Simulation summary

L-FMg2N by r2SCAN -> lattice thermal conductivity along the most conductive direction at 300 K (BTE, r2SCAN) 15.94 W m⁻¹ K⁻¹